First-principles data

BaSr2Pb3S6 (C2/m) by GGA-PBEsol → unit cell volume 650.9 Å³, number of formula units Z 2
AuCu (P2_13) by HSE → unit cell volume 121.9 Å³, number of atoms in the cell 8
La2AlSi (Amm2) by r²SCAN → unit cell volume 221.2 Å³, number of formula units Z 2
Ba2PbTiO6 (Fm-3m) by LAK → unit cell volume (Z = 4) 584.2 Å³, volume per atom 14.61 Å³
Pd5SnSi (P4/mmm) by SevenNet-0 (machine-learned potential) → unit cell volume (Z = 1) 112.9 Å³
Ir7NiSnGe3 (Cm) by SevenNet-l3i5 (machine-learned potential) → unit cell volume 358.4 Å³, number of formula units Z 2
BeCdSnSiP4 (I-4) by HSE → unit cell volume (16 atoms) 329.9 Å³
TiNiRu5 (P4/mmm) by r²SCAN → unit cell volume (7 atoms) 99.43 Å³
rock-salt LuBi (Fm-3m) by r²SCAN → unit cell volume 239.0 Å³, number of formula units Z 4
BaCuSn (P-6m2) by OFR2 → unit cell volume (3 atoms) 87.21 Å³
Sc3O5 (P1) by r²SCAN → unit cell volume (Z = 10) 968.8 Å³, volume per atom 12.11 Å³
Au2CdSiSe2Te2 (Fmm2) by r²SCAN → unit cell volume (32 atoms) 898.5 Å³
Sc2NbNi2C5 (I4/mmm) by r²SCAN → unit cell volume (Z = 2) 206.0 Å³
B1 CeS by revPBE+D3 → unit cell volume 174.6 Å³, number of formula units Z 4
YZrAs2 (C2/m) by HSE → unit cell volume (8 atoms) 175.8 Å³
rhombohedral Sb (R-3m) by LDA → unit cell volume (hexagonal axes, 6 atoms) 173.3 Å³
ordered Hf0.5Ti0.5Si (Pmn2_1) by PET-MAD-S 1.6 (machine-learned potential) → unit cell volume (8 atoms) 127.1 Å³, volume per atom 15.88 Å³
C2H2Cl4 (P2_1/c) by r2SCAN+D3(BJ) → unit cell volume 1139 Å³, number of formula units Z 8, volume per atom 17.79 Å³
Rb2OsO5 (Pnma) by r²SCAN → unit cell volume (32 atoms) 585.3 Å³
Al2CF2 (P-3m1) by PET-MAD-S 1.6 (machine-learned potential) → unit cell volume 52.95 Å³, number of formula units Z 1
Ti3NbZn4 (Pmmm) by r²SCAN → unit cell volume (Z = 1) 123.4 Å³
Fe2V2MoO11 (P3) by r2SCAN+U → unit cell volume 301.3 Å³, number of formula units Z 1
KBBr4 (Ama2) by GGA-PBE → unit cell volume 830.2 Å³, number of atoms in the cell 24
Ni2AgSb (P4/mmm) by PET-OMat-S (machine-learned potential) → unit cell volume (4 atoms) 59.85 Å³